{"formula": "KLaO2", "sg": "P63/mmc, no. 194", "xc": "r²SCAN", "E_f [eV per atom]": -2.86}
{"formula": "Fr4VS4", "sg": "P42/nmc, no. 137", "xc": "r2SCAN+rVV10", "E_f [eV per atom]": -1.32}
{"formula": "Nb3TiC2Ge2", "sg": "P3m1", "xc": "PET-OMat-S (machine-learned potential)", "E_f [eV per atom]": -0.64}
{"formula": "strontium scandate (SrSc2O4)", "sg": "Cmcm, no. 63", "xc": "r²SCAN", "E_f [eV per atom]": -3.62}